First-principles data

Crystal & Symmetry & Case & Method & Result \\
\hline
TaReSi & Ima2 & - & r²SCAN & shortest Re–Si distance 2.42 Å; shortest Ta–Si distance 2.63 Å \\
ordered GeS$_{0.5}$Te$_{0.5}$ & Cm, No. 8 & +1% equibiaxial strain in (100) & HSE & calculated E$_g$ 1.02 eV \\
MnLi$_2$GeBr$_6$ & R3, No. 146 & - & r2SCAN+U+rVV10 & energy above the convex hull 32 meV atom⁻¹; mass density 4.14 g/cm3 \\
Ti9ZnGa2 & P4/mmm & - & r²SCAN & ρ × λ (worst axis) 17.9 ×10⁻¹⁶ Ω m² \\
CdHg$_2$TeSe$_2$ & Cmc2$_1$, No. 36 & - & HSE06 with spin–orbit coupling & S$_c$ (undoped, 300 K) -449 uV/K; S$_c$ (undoped, 600 K) -225 uV/K; S$_c$ (undoped, 900 K) -164 uV/K \\
ordered Ba$_{0.5}$Sr$_{0.5}$GaSi & P$\bar{3}$m1, No. 164 & - & r²SCAN & a-axis resistivity at room temperature 94 μΩ cm; ρ (I ∥ c) at room temperature 360 μΩ cm \\
aluminate sodalite Al$_6$Cd$_4$O$_{12}$Te & - & - & r²SCAN & calculated smallest direct gap including spin–orbit coupling (SOC) 3.02 eV \\
ordered Rb$_{0.25}$K$_{0.75}$O$_2$ & I4/mmm, No. 139 & - & r²SCAN & ΔE$_f$ -0.91 eV atom⁻¹ \\